Calculated properties

trigonal Ga3Y4BN8 [P3m1] | PET-OMat-S (machine-learned potential) | unit cell volume: 232.2 Å³ | number of formula units Z: 1
orthorhombic CaIrAu [Imma] | optPBE-vdW | cell volume (Z = 4): 238.7 Å³
tetragonal Ca2AuMg [P4/mmm] | MACE-MPA-0 (machine-learned potential) | cell volume V: 108.3 Å³ | number of formula units Z: 1 | volume per atom: 27.08 Å³
trigonal Tl4Ga4S3Se5 [P3m1] | PBE+D3(BJ) | volume of the unit cell: 420.7 Å³ | number of formula units Z: 1
orthorhombic K2AgVS4 [Fddd] | r2SCAN+rVV10 | volume of the unit cell: 1620 Å³ | number of formula units Z: 8
triclinic WTi2 [P-1] | DFT-r2SCAN | unit cell volume: 98.70 Å³ | number of atoms in the cell: 6 | volume per atom: 16.45 Å³
Zn2STe [P3m1] | PBE+D3(BJ) | conventional cell volume: 94.87 Å³ | number of atoms in the cell: 4 | volume per atom: 23.72 Å³
hexagonal BaCrS3 [P6_3/mmc] | DFT-r2SCAN | unit-cell volume (Z = 2): 221.1 Å³ | volume per atom: 22.11 Å³
InGa2Se3 [C2/m] | PET-OMAD-S+D3(BJ) (machine-learned potential) | unit cell volume (24 atoms): 576.0 Å³
triclinic HfPtSe4 [P1] | r2SCAN+D3(BJ) | unit cell volume: 565.7 Å³ | number of atoms in the cell: 24
hexagonal Cd2WMoN4 [P-6m2] | PET-OMat-S (machine-learned potential) | volume of the unit cell (8 atoms): 92.15 Å³
cubic Be6CdHgS8 [F-43m] | PET-MAD-S 1.6 (machine-learned potential) | unit cell volume: 1087 Å³ | number of formula units Z: 4
orthorhombic CrWN2 [Pmm2] | DFT-PBE (remark: doubtful) | volume of the unit cell: 37.28 Å³ | number of atoms in the cell: 4 | volume per atom: 9.320 Å³
Ag2ZnGa2 [P-3m1] | HSE12s | unit cell volume: 92.37 Å³ | number of formula units Z: 1
In5P2As3 [I-4m2] | PET-OMat-S (machine-learned potential) | volume of the conventional unit cell (20 atoms): 566.7 Å³ | volume per atom: 28.33 Å³
Ti2Mo2Se5Te3 [P3m1] | rVV10 | volume of the conventional unit cell: 288.7 Å³ | number of atoms in the cell: 12
Sn2Sc2Se5 [P-3m1] | DFT (LDA) | unit cell volume: 218.5 Å³ | number of atoms in the cell: 9 | volume per atom: 24.27 Å³
monoclinic Mg8ZnCdO10 [C2/m] | MACE-MPA-0 (machine-learned potential) | cell volume (40 atoms): 405.3 Å³
orthorhombic Ca2AgSn [Amm2] | DFT-PBEsol | unit cell volume: 214.1 Å³ | number of formula units Z: 2
hexagonal CaPdO3 [P6_322] | DFT (LDA) | unit cell volume (Z = 2): 129.3 Å³ | volume per atom: 12.93 Å³
La4MgPd15 [P4/mmm] | DFT-r2SCAN | volume of the conventional unit cell: 358.0 Å³ | number of atoms in the cell: 20 | volume per atom: 17.90 Å³
tetragonal Cu8Sn [I4/mmm] | PET-OMat-S (machine-learned potential) | unit-cell volume: 233.8 Å³ | number of atoms in the cell: 18 | volume per atom: 12.99 Å³
Mn3Fe7Ni2Pd2 [P4mm] | DFT-PBEsol (remark: doubtful: the cells may be in different spin or electronic states, so their differences needn't come from the stated change) | conventional cell volume: 158.1 Å³ | number of atoms in the cell: 14 | volume per atom: 11.30 Å³
trigonal BaVBiO6 [P312] | DFT-PBEsol | cell volume V (Z = 1): 139.3 Å³ | volume per atom: 15.48 Å³